* KSbO2 [R-3m, no. 166]: MACE-MPA-0 (machine-learned potential) cell volume (hexagonal axes, Z = 3) 207.8 Å³
* Li3ClI2 [Imm2]: DFT-r2SCAN volume of the conventional unit cell 336.9 Å³, number of atoms in the cell 12